First-principles data

At the r2SCAN+rVV10 level, amorphous Al80Si14Zr6 oxide (remark: a learned potential made the glass) shows a S_vib(300 K) of 1.61 k_B per atom and a zero-point energy of 91.9 meV/atom.